Computed values

We ran r²SCAN on Zr3PtAl3Ge2 (P-62m) and found that its electron occupation of the 4s subshell per germanium atom is 1.2, its Ge 4s-band center vs. E_F (occupied states) is -9.72 eV, its electron occupation of the 4p subshell per germanium atom is 3.0 and its Ge 4p-band center vs. E_F (occupied states) is -3.69 eV.
When AuAsF₆ (F4̄3m, #216) is calculated with r²SCAN, the electron occupation of the 2p subshell per fluorine atom is 5.5 and the F 2p-band center vs. VBM (occupied states) is -4.38 eV.